DFT results

Crystal & Space group & Case & Method & Result \\
\hline
Li$_{8}$GeO$_{6}$ & #185 & T/K = 300 & DFT (r2SCAN) & lattice thermal conductivity 7.5 W/(m K); isotopically pure lattice thermal conductivity 7.7 W/(m K); lattice thermal conductivity in 100 nm grains 5.1 W/(m K); lattice thermal diffusivity 2.4 mm²/s; isochoric heat capacity 3.16 MJ/(m³ K); heat capacity weighted anharmonic linewidth percent of frequency 2.4 \\
CaNb$_{4}$O$_{11}$ & #182 & T/K = 300 & DFT (r2SCAN) & lattice thermal conductivity (a) 1.6 W/(m K); lattice thermal conductivity (b) 1.6 W/(m K); lattice thermal conductivity (c) 2.4 W/(m K) \\
FeVF$_{6}$ & #148 & T/K = 300 & r2SCAN+U & lattice thermal conductivity (a) 6.5 W/(m K); lattice thermal conductivity (b) 6.5 W/(m K); lattice thermal conductivity (c) 9.6 W/(m K) \\
LaSnSbO6 & #149 & at T = 600 K & DFT (r2SCAN) & lattice thermal conductivity (a) 4.7 W/(m K); lattice thermal conductivity (b) 4.7 W/(m K); lattice thermal conductivity (c) 3.2 W/(m K) \\